Calculated properties

| crystal | space group | theory | result |
|---|---|---|---|
| Sr2BiSbSe5 | No. 36 | r2SCAN+rVV10 | mean Bader charge (Sr) 1.54 e; mean Bader charge (Bi) 1.14 e; mean Bader charge (Sb) 0.93 e; mean Bader charge (Se) -1.03 e |
| ScOsGe | P-62m | r2SCAN | mean Bader charge (Sc) 1.59 e; mean Bader charge (Os) -1.03 e; mean Bader charge (Ge) -0.57 e |